Simulation summary

- Mg3CdZn2Se6 in P3m1, trigonal: r²SCAN cell volume V (12 atoms) 305.3 Å³, volume per atom 25.44 Å³
- Zn2Cd4Se3Te3 in Cm, monoclinic: Stillinger-Weber (force field) cell volume V (Z = 2) 693.5 Å³, volume per atom 28.90 Å³
- lead diselenide (PbSe2) in I4/mcm, tetragonal: r²SCAN cell volume V 327.4 Å³, number of atoms in the cell 12
- RbCrF3 in I4/mcm, tetragonal: PBE cell volume V (20 atoms) 326.8 Å³, volume per atom 16.34 Å³
- ZrTa3C4 in I4/mmm, tetragonal: r²SCAN cell volume V (Z = 2) 184.2 Å³
- CaCo3Cu2As3 in Cmcm, orthorhombic: r2SCAN+rVV10 cell volume V (36 atoms) 536.0 Å³, volume per atom 14.89 Å³
- Ti2RuPtGa2 in P-6m2: rVV10 cell volume V 92.72 Å³, number of atoms in the cell 6, volume per atom 15.45 Å³
- Mg3Zr2O7 in Cmc21: MACE-MPA-0 (machine-learned potential) cell volume V 571.6 Å³, number of atoms in the cell 48
- Li2MnSiO4 in Pmn21: r2SCAN+U cell volume V (Z = 2) 167.5 Å³
- InGa2Al3N6 in Cm, monoclinic: PET-MAD-S 1.6 (machine-learned potential) cell volume V (24 atoms) 276.5 Å³, volume per atom 11.52 Å³
- BiAl3O6 in Pcca, orthorhombic: r2SCAN+rVV10 cell volume V 823.2 Å³, number of formula units Z 8
- VW2CrB6 in Amm2, orthorhombic: r²SCAN cell volume V 177.2 Å³, number of atoms in the cell 20, volume per atom 8.860 Å³
- Pd11Ag24Te in Cm, monoclinic: r²SCAN cell volume V (72 atoms) 1202 Å³
- Pb3SrNb2O9 in P-3m1, trigonal: r²SCAN cell volume V (15 atoms) 237.8 Å³
- CdZn3Se3Te in R3m: r²SCAN cell volume V (hexagonal axes) 614.7 Å³, number of formula units Z 3, volume per atom 25.61 Å³
- Mg2HfTiN4 in C2, monoclinic: r2SCAN+rVV10 cell volume V (16 atoms) 168.0 Å³, volume per atom 10.50 Å³
- NbPd3Te3 in P21/m, monoclinic: r2SCAN+rVV10 cell volume V 305.8 Å³, number of formula units Z 2
- Cs2SiSe4 in C2/m: r²SCAN cell volume V (28 atoms) 1023 Å³
- rock-salt barium monosulfide in Fm-3m, cubic: PET-OMat-S (machine-learned potential) cell volume V 269.3 Å³, number of atoms in the cell 8, volume per atom 33.66 Å³
- InB2P2Sb in P3m1: r²SCAN cell volume V (6 atoms) 109.8 Å³, volume per atom 18.30 Å³
- Y2ScAlN4 in C2/m, monoclinic: PBEsol cell volume V 192.9 Å³, number of atoms in the cell 16
- Ni2ZnPb in Fm-3m, cubic: r²SCAN cell volume V (Z = 4) 228.3 Å³, volume per atom 14.27 Å³
- YHfGe in P4/nmm, tetragonal: PBEsol cell volume V (Z = 2) 132.7 Å³
- In4AlAs5 in Cm: r²SCAN cell volume V 544.8 Å³, number of atoms in the cell 20